Computed values

[PET-OMAD-S (machine-learned potential)] B1 CdTe: volume of the conventional unit cell (Z = 4) = 215.3 Å³
[HSE06 hybrid DFT] CaAl₂ThO₆ (P2₁/m, no. 11): unit cell volume = 209.4 Å³, number of formula units Z = 2, volume per atom = 10.47 Å³
[revM06] GaAlB2P4 (Amm2): volume of the conventional unit cell = 249.6 Å³, number of formula units Z = 2
[DFT (PBEsol)] Nb₅CuAl₄ (P4/mmm, no. 123): volume of the unit cell = 160.0 Å³, number of atoms in the cell = 10
[DFT (PBEsol)] Y₂PdAg (Fm-3m, no. 225): unit cell volume = 349.3 Å³, number of formula units Z = 4, volume per atom = 21.83 Å³
[SevenNet-0 (machine-learned potential)] Nb (R-3m, no. 166): unit-cell volume (hexagonal axes) = 170.8 Å³, number of atoms in the cell = 9
[r²SCAN+D3(BJ)] CuAuC₈N₆ (Cm, no. 8) (remark: doubtful: it relaxed to a cell whose proportions differ from the given one's by over 8%): unit cell volume = 458.1 Å³, number of formula units Z = 2, volume per atom = 14.31 Å³
[r2SCAN meta-GGA] Nb10C7 (C2/m): unit cell volume (Z = 2) = 442.7 Å³
[r2SCAN meta-GGA] LuRh₃H (Pm-3m, no. 221): volume of the unit cell (5 atoms) = 64.70 Å³
[PET-MAD-S 1.6 (machine-learned potential)] Ga2PN (P-4m2): unit cell volume = 61.87 Å³, number of formula units Z = 1, volume per atom = 15.47 Å³
[HSE06 hybrid DFT] MgTaCu₂ (Pmmm, no. 47): unit cell volume (4 atoms) = 60.62 Å³
[MS2] B1 PbS: conventional cell volume (8 atoms) = 209.3 Å³
[r²SCAN+rVV10] SrBiS₂F (P4/nmm, no. 129): unit-cell volume (10 atoms) = 225.8 Å³
[r2SCAN meta-GGA] Pd2HfO6 (Pmn21): unit cell volume = 803.5 Å³, number of formula units Z = 8
[r²SCANh] LuNiC₂ (Amm2, no. 38): unit cell volume (8 atoms) = 91.20 Å³
[r2SCAN meta-GGA] Rh₃SbS₆ (R3, no. 146): unit cell volume (hexagonal axes) = 545.4 Å³, number of formula units Z = 3